Computed values

orthorhombic ZrGeTe4 (space group Cmc21, #36) by r²SCAN+D4 => area-normalized exfoliation energy 18.1 meV Å⁻², IP of the freestanding monolayer 4.96 eV, net sheet magnetisation of a free-standing layer 0 μB per nm², calculated ΔE (lowest direct gap − fundamental gap, free-standing 1L) 0.00 eV, calculated band gap increase from bulk to freestanding monolayer 0.46 eV